Simulation summary

1. EuNiSi3 in I4mm: DFT-r2SCAN bulk modulus 106 GPa
2. Ni4CoFe4S8 in F-43m, No. 216: DFT-PBE bulk modulus 125 GPa
3. KI in Fm-3m, No. 225: r2SCAN+rVV10 bulk modulus 14 GPa [measured: bulk modulus = 12.4 GPa (rock-salt)]
4. AgAl3 in Pm-3m, No. 221: DFT-PBEsol bulk modulus 92 GPa